Computed values

Calculations on a vacancy of N next to a vacancy of Si in beta-Si3N4 (space group P63/m) with HSE06 hybrid DFT (remark: v_Si can rearrange into a lower defect) yield a binding energy (positive if they attract) (Fermi level at the valence band's top) of 2.81 eV, a binding energy (positive if they attract) (Fermi level at mid-gap) of 5.06 eV and a binding energy (positive if they attract) (between neutral defects) of 5.40 eV.
With PBE0, we obtain for F at the O position complexed with Ti at the Hf position in ordered Hf0.5Zr0.5O2 (space group Pc) (ordered alloy phase) a binding energy (positive if they attract) (F_O(+1) + Ti_Hf(+1) → F_O–Ti_Hf(+2)) of 0.17 eV, a binding energy (positive if they attract) (F_O(+1) + Ti_Hf(0) → F_O–Ti_Hf(+1)) of 0.17 eV, a binding energy (positive if they attract) (F_O(+1) + Ti_Hf(-1) → F_O–Ti_Hf(0)) of 0.50 eV and a binding energy (positive if they attract) (F_O(+1) + Ti_Hf(-2) → F_O–Ti_Hf(-1)) of 0.78 eV.
Calculations on Ca on Hf's site next to Y on Hf's site in monoclinic HfO2 (space group P21/c) with HSE06 hybrid DFT (remark: the host may rearrange around Ca_Hf–Y_Hf(0); the host may rearrange around Ca_Hf(0)) yield a binding energy (positive if they attract) (Ca_Hf(0) + Y_Hf(0) → Ca_Hf–Y_Hf(0)) of 0.80 eV.
Calculations on Nb at the Sn position complexed with Zn at the Sn position in tetragonal rutile O2Sn with HSE06 hybrid DFT (remark: the host may rearrange around Zn_Sn(+2)) yield a binding energy (positive if they attract) (Fermi level at the valence band's top) of 0.06 eV.
With r2SCAN meta-GGA, we obtain for Al at the Mg position complexed with B at the Mg position in B1 MgO (remark: Al_Mg–B_Mg can rearrange into a lower defect) a binding energy (positive if they attract) (Al_Mg(+1) + B_Mg(+1) → Al_Mg–B_Mg(+2)) of 0.00 eV and a binding energy (positive if they attract) (Al_Mg(+1) + B_Mg(0) → Al_Mg–B_Mg(+1)) of 0.26 eV.
Calculations on Cu at the Zn position complexed with Si at the Zn position in wurtzite OZn with HSE06 hybrid DFT yield a binding energy (positive if they attract) (Fermi level at the valence band's top) of 0.03 eV, a binding energy (positive if they attract) (Fermi level at mid-gap) of 0.22 eV, a binding energy (positive if they attract) (Fermi level at the conduction band's bottom) of 0.97 eV and a binding energy (positive if they attract) (between neutral defects) of 0.97 eV.
Calculations on the F interstitial complexed with the F interstitial in alpha-quartz O2Si (space group P3_221) with PBE0 (remark: F_i can rearrange into a lower defect) yield a binding energy (positive if they attract) (F_i(-1) + F_i(-1) → F_i–F_i(-2)) of -0.39 eV.
Calculations on substitutional Sb complexed with substitutional Si in diamond-cubic Ge (space group Fd-3m) with HSE06 hybrid DFT yield a binding energy (positive if they attract) (Sb_Ge(+1) + Si_Ge(0) → Sb_Ge–Si_Ge(+1)) of -0.01 eV.
With r2SCAN meta-GGA, we obtain for Ga at the In position complexed with the In vacancy in bixbyite In2O3 (remark: the host may rearrange around Ga_In–v_In(+1); the host may rearrange around v_In(+1)) a binding energy (positive if they attract) (Ga_In(0) + v_In(+1) → Ga_In–v_In(+1)) of 0.41 eV.
Calculations on N at the O position complexed with the O vacancy in quartz-type GeO2 with HSE06 hybrid DFT (remark: N_O–v_O(+2) has rearranged away from the named sites; a lower state of N_O–v_O(+2) may be missing) yield a binding energy (positive if they attract) (N_O(0) + v_O(+2) → N_O–v_O(+2)) of 0.57 eV.
With HSE06 hybrid DFT, we obtain for Hf at the Ga position complexed with Si at the Ga position in β-Ga2O3 (space group C2/m) a binding energy (positive if they attract) (Fermi level at the host's own trapped hole's level) of -0.23 eV, a binding energy (positive if they attract) (Fermi level at mid-gap) of -0.23 eV, a binding energy (positive if they attract) (Fermi level at the conduction band's bottom) of -0.23 eV and a binding energy (positive if they attract) (between neutral defects) of -0.23 eV.